compound, method, result
Pbca PdSe2(001) on Fm-3m Xe(110), r²SCAN+rVV10 with HSE06 band edges, hole barrier from the film into the substrate 2.95 eV
Cr2O3(0001) (R-3c) on Fe2O3(0001) (R-3c), r²SCAN+rVV10 with HSE06 band edges, hole barrier from the film into the substrate 0.40 eV; electron barrier from the substrate into the film 1.50 eV